Calculated properties

Within r2SCAN+rVV10, rhombohedral Mg6Ga2As2Se5 [R-3m] is found to have a crystallographic density D_x of 4.48 g cm⁻³, an E_hull (compound itself excluded from the hull) of 27 meV atom⁻¹ and a cohesion energy of 3.56 eV/atom.

Within r2SCAN+rVV10, orthorhombic Sn3TeSe2 [Immm] is found to have a Sn-5s N(E_F) per eV per Sn atom of 0.004, a Sn-5p N(E_F) per eV per Sn atom of 0.022, a Te-5s N(E_F) per eV per Te atom of 0.003, a Te-5p N(E_F) per eV per Te atom of 0.011 and a Se-4p N(E_F) per eV per Se atom of 0.006.

Se on S's site in Ag2In2SeS3 [C2] (site 4c at 0.25 0.23 0.26, in the growth that favours it most) was studied in r2SCAN+rVV10 with HSE06 band edges, where its defect formation energy at mid-gap equals 0.00 eV.

Within r2SCAN+rVV10, Al(110) [Fm-3m] on a V2MoO8(010) [Cmm2] substrate is found to have a shortest nearest-neighbor distance across the interface of 1.87 Å and an interface dipole barrier of -1.83 eV.